## K$_3$Si(NO$_3$)F$_6$ [P6$_3$/mmc]
r²SCAN+rVV10 results
total magnetic moment: 0.00 μB/formula unit

## Fe$_{13}$Co$_3$ [P4/mmm]
r2SCAN results
total magnetic moment: 39.87 μB/formula unit

## Ca$_3$Pd$_2$H$_7$ [I4/mmm]
PBEsol results
total magnetic moment: 0.00 μB/formula unit

## FePdBr$_6$ [C2/m]
r²SCAN+U+rVV10 results
total magnetic moment: 0.00 μB/formula unit

## Heusler Pd2MnSb [Fm-3m]
r2SCAN results
total magnetic moment: 4.46 μB/formula unit

## chalcopyrite MgSnSb$_2$
HSE06+D3 results
total magnetic moment: 0.00 μB/formula unit

## A-type Ce$_2$O$_3$
r²SCAN+rVV10 results
remark: in its own antiferromagnetic order
total magnetic moment: 0.00 μB/formula unit

## Li2SrCoO4 [I-42m]
r²SCAN+U results
total magnetic moment: 5.00 μB/formula unit

## Cu$_2$ThSe$_3$ [Cmcm]
r2SCAN results
total magnetic moment: 0.00 μB/formula unit

## Ra$_2$MnCl$_6$ [P$\bar{3}$m1]
r²SCAN+U results
total magnetic moment: 0.00 μB/formula unit

## LuCo$_3$ [R$\bar{3}$m]
r2SCAN results
total magnetic moment: 4.2 μB/formula unit

## P4N2H4S4 [P1]
r²SCAN+D4 results
total magnetic moment: 0.00 μB/formula unit

## Ti$_4$Nb$_2$GaAlH$_2$ [C2]
r2SCAN results
total magnetic moment: 0.00 μB/formula unit

## MgAl$_{10}$O$_{16}$ [R3m]
r2SCAN results
total magnetic moment: 0.00 μB/formula unit

## HoFe2B2 [I4/mmm]
HSE06 results
total magnetic moment: 6.33 μB/formula unit

## GaAlS3 [R-3m]
HSE06+D3 results
total magnetic moment: 0.00 μB/formula unit